* LaSF [P6_3/mmc]: r2SCAN average electron effective mass 1.40 m0